| Compound | Space group | Method | Result |
|---|---|---|---|
| rhombohedral LaPdCuAl | R3m, No. 160 | DFT (r2SCAN) | ρλ along the worst axis 26.4 ×10⁻¹⁶ Ω m² |
| orthorhombic La2RhIn | Pnma, No. 62 | DFT (r2SCAN) | ρλ along the worst axis 25.8 ×10⁻¹⁶ Ω m² |
| tetragonal HfNb4Ir5 | P4/mmm, No. 123 | DFT (r2SCAN) | ρλ along the worst axis 8.97 ×10⁻¹⁶ Ω m² |
| KPu2F8 | C2/m | r2SCAN+U | ρλ along the worst axis 733 ×10⁻¹⁶ Ω m²; spin polarization of the current 100 % |
| FeCo5 | Cmmm | DFT (r2SCAN) | ρλ along the worst axis 9.27 ×10⁻¹⁶ Ω m²; spin polarization of the current 53 % |
| Pr2Ni12P7 | P-6 | DFT (r2SCAN) | ρλ along the worst axis 56.4 ×10⁻¹⁶ Ω m² |
| rhombohedral MnAgAu4Al2 | R-3m, No. 166 | DFT (r2SCAN) | ρλ along the worst axis 17.5 ×10⁻¹⁶ Ω m² |
| Sc4Ir2Si | R-3m | DFT (r2SCAN) | ρλ along the worst axis 29.1 ×10⁻¹⁶ Ω m² |